First-principles data

LaAu3 (Fm-3m) by r²SCAN -> total spin moment per formula unit 0.00 μB
SrHfS3 (Pnma) by HSE06+D3 -> total spin moment per formula unit 0.00 μB
Sr2C (P4/mmm) by r²SCAN -> total spin moment per formula unit 0.5 μB
K2MgGa3F12 (Pn-3m) by r²SCAN -> total spin moment per formula unit 0.00 μB
Mg3(BO3)F3 (P63/m) by r²SCAN -> total spin moment per formula unit 0.00 μB
CuZn2AlS4 (I-42m) by r²SCAN+rVV10 -> total spin moment per formula unit 0.00 μB
LiLa2Rh3 (R-3m) by r²SCAN -> total spin moment per formula unit 0.00 μB
KAl2TaO6 (C2/m) by r²SCAN -> total spin moment per formula unit 0.00 μB
Ba3BiRh2O9 (P-3m1) by r²SCAN -> total spin moment per formula unit 3.0 μB
EuPb3 (Pm-3m) by r²SCAN -> total spin moment per formula unit 0.00 μB
Fe6BGe2 (P-62m) by r²SCAN -> total spin moment per formula unit 13.73 μB
Na5V7O14 (P1) by r²SCAN+U -> total spin moment per formula unit 12.00 μB